Compound; Symmetry; Theory; Result
Ti2GeO6; Ibam; r2SCAN; "mean Bader charge (Ti) 2.31 e; mean Bader charge (Ge) 2.57 e; mean Bader charge (O) -1.20 e"
monoclinic CrNO5Ta2; Pc; r2SCAN+U; "mean Bader charge (Cr) 1.89 e; mean Bader charge (Ta) 2.96 e; mean Bader charge (O) -1.27 e; mean Bader charge (N) -1.49 e"
Pt5GaSb; P4/mmm; r2SCAN; "mean Bader charge (Pt) -0.39 e; mean Bader charge (Ga) 1.03 e; mean Bader charge (Sb) 0.91 e"
tetragonal P2RaSi2; P4_2mc; r2SCAN; "mean Bader charge (Ra) 1.43 e; mean Bader charge (Si) 0.97 e; mean Bader charge (P) -1.69 e"
Fr2ICl; R-3m; r2SCAN+rVV10; "mean Bader charge (Fr) 0.84 e; mean Bader charge (I) -0.81 e; mean Bader charge (Cl) -0.87 e"
SrAg2Al2; P4/nmm; r2SCAN; "mean Bader charge (Sr) 1.39 e; mean Bader charge (Ag) -1.55 e; mean Bader charge (Al) 0.85 e"
orthorhombic Al4LaRh; Pmma; r2SCAN; "mean Bader charge (La) 1.27 e; mean Bader charge (Rh) -4.45 e; mean Bader charge (Al) 0.80 e"
Hf2TiNi4As4; Pm; r2SCAN; "mean Bader charge (Hf) 1.66 e; mean Bader charge (Ti) 1.42 e; mean Bader charge (Ni) -0.22 e; mean Bader charge (As) -0.96 e"
SrFeTa2N4; Cmcm; r2SCAN; "mean Bader charge (Sr) 1.45 e; mean Bader charge (Fe) 0.81 e; mean Bader charge (Ta) 2.28 e; mean Bader charge (N) -1.71 e"
monoclinic C15H18NOP; P2_1; r2SCAN+rVV10; "mean Bader charge (C) 0.06 e; mean Bader charge (H) 0.00 e; mean Bader charge (P) 1.57 e; mean Bader charge (O) -1.16 e; mean Bader charge (N) -1.28 e"
BaCaLa2Te4; P2/m; r2SCAN+rVV10; "mean Bader charge (Ba) 1.27 e; mean Bader charge (Ca) 1.46 e; mean Bader charge (La) 1.57 e; mean Bader charge (Te) -1.47 e"
rhombohedral Ag2BaIn2Mg2; R-3m; r2SCAN; "mean Bader charge (Ba) 1.25 e; mean Bader charge (Mg) 1.47 e; mean Bader charge (Ag) -1.17 e; mean Bader charge (In) -0.92 e"
rhombohedral I6KLiSr2; R3; r2SCAN+rVV10; "mean Bader charge (K) 0.82 e; mean Bader charge (Li) 0.92 e; mean Bader charge (Sr) 1.56 e; mean Bader charge (I) -0.81 e"
cubic Ag4AuLa; F-43m; r2SCAN; "mean Bader charge (La) 1.57 e; mean Bader charge (Ag) -0.21 e; mean Bader charge (Au) -0.74 e"
orthorhombic GaMgZnZr; Pmmm; r2SCAN; "mean Bader charge (Mg) 1.50 e; mean Bader charge (Zr) 1.03 e; mean Bader charge (Zn) -1.13 e; mean Bader charge (Ga) -1.40 e"
orthorhombic In4MgRh; Pmma; r2SCAN; "mean Bader charge (Mg) 1.44 e; mean Bader charge (Rh) -1.28 e; mean Bader charge (In) -0.04 e"
monoclinic BaPdSe3Y; P2_1/m; r2SCAN+rVV10; "mean Bader charge (Ba) 1.44 e; mean Bader charge (Y) 1.95 e; mean Bader charge (Pd) -0.04 e; mean Bader charge (Se) -1.12 e"
rhombohedral Ca4LaSe8Y3; R-3m; r2SCAN+rVV10; "mean Bader charge (Ca) 1.43 e; mean Bader charge (La) 1.56 e; mean Bader charge (Y) 1.76 e; mean Bader charge (Se) -1.57 e"
orthorhombic Cu3Ga4Zr2; Cmce; r2SCAN; "mean Bader charge (Zr) 1.41 e; mean Bader charge (Cu) -0.48 e; mean Bader charge (Ga) -0.34 e"
NbSeSCl2; P-1; r2SCAN+rVV10; "mean Bader charge (Nb) 1.81 e; mean Bader charge (Se) -0.09 e; mean Bader charge (S) -0.47 e; mean Bader charge (Cl) -0.62 e"
triclinic C14H20Cl4N2O4U; P-1; r2SCAN+rVV10; "mean Bader charge (N) -1.37 e; mean Bader charge (H) 0.14 e; mean Bader charge (U) 2.88 e; mean Bader charge (C) 0.28 e; mean Bader charge (O) -1.03 e; mean Bader charge (Cl) -0.68 e"
orthorhombic GeIrSc; Pnma; r2SCAN; "mean Bader charge (Sc) 1.63 e; mean Bader charge (Ir) -1.48 e; mean Bader charge (Ge) -0.15 e"
Cu2MgSbS4; I-42m; r2SCAN; "mean Bader charge (Cu) 0.56 e; mean Bader charge (Mg) 1.67 e; mean Bader charge (Sb) 1.26 e; mean Bader charge (S) -1.01 e"
NbMo7; P4/mmm; r2SCAN; "mean Bader charge (Nb) 0.68 e; mean Bader charge (Mo) -0.10 e"